According to hybrid DFT (HSE06), Cu₂O₄ScY in P3̄m1 (using the ScCu₂InO₄ cell parameters) has a theoretical min. direct gap of 3.781 eV.